Calculated properties

Compound & Space group & Method & Result \\
\hline
MoNAs & C2/m & r²SCAN & unit cell volume 166.5 Å³; number of atoms in the cell 12; volume per atom 13.87 Å³ \\
ZrPd2In & Fm-3m & PBEsol & cell volume 278.8 Å³; number of atoms in the cell 16 \\
triclinic ordered Mg0.2Cd0.6Hg0.2O & No. 1 & r2SCAN+rVV10 & cell volume (10 atoms) 153.4 Å³; volume per atom 15.34 Å³ \\
Co5Al4Ge & P4/mmm & r²SCAN & conventional cell volume 114.5 Å³; number of atoms in the cell 10 \\